First-principles data

Tl₅VO₅ (P1); HSE; calculated least direct gap 2.39 eV
K3NaNp2O6 (C2/c); HSE; calculated least direct gap 3.37 eV
vanadyl arsenate (P4/n); HSE; calculated least direct gap 3.89 eV; calculated band gap with spin-orbit coupling 3.81 eV
NaSr₂UF₈ (I4/mmm); HSE; calculated least direct gap 2.40 eV